{"compound": "ZnGdCsO₃", "space_group": "Cmcm", "method": "r2SCAN meta-GGA", "formation energy [eV/atom]": -2.4}
{"compound": "(100)-oriented TiYSi surface", "space_group": "P4/nmm", "system": "TiYSi-terminated, with TiYSi beneath", "method": "r2SCAN meta-GGA", "tensile surface stress averaged over directions [N/m]": 1.4}
{"compound": "MgSrBaAs₂", "space_group": "Cmc2₁", "method": "r2SCAN+rVV10", "shear modulus [GPa]": 26.5, "Young's modulus [GPa]": 65.5, "Poisson ratio": 0.24, "density [g/cm³]": 4.40, "hydrostatic bulk modulus [GPa]": 40.1, "universal anisotropy index": 0.55}
{"compound": "protoenstatite (MgSiO₃)", "method": "r2SCAN meta-GGA", "highest phonon frequency [cm-1]": 1158, "mean phonon frequency [cm-1]": 496, "Debye temperature of the mean phonon frequency [K]": 952, "widest phonon gap [cm-1]": 138, "zero point energy [meV/atom]": 92.3, "isochoric specific heat at 298 K [J/(g K)]": 0.803, "experimental value": "MgSiO3 (enstatite, Pbca): Debye temperature 731 K (from elastic constants, from room-temperature mean sound velocity)"}